PdTiF$_6$ (R$\bar{3}$, #148) / r2SCAN meta-GGA / percent a-axis strain at 1% volumetric strain 0.52 / percent expansion of the c axis for 1% volume expansion -0.04
LiZn$_4$AlSe$_6$ (P3, #143) / HSE06, on r²SCAN+rVV10's cells / HSE06 bandgap shift for an in-plane strain of +1% -31 meV
cubic CsCdCl$_3$ / r2SCAN meta-GGA / bulk modulus B 36 GPa
Ca$_2$NiGe$_3$ (Pmm2, #25) / r2SCAN meta-GGA / mean atomic volume 21.2 Å³/atom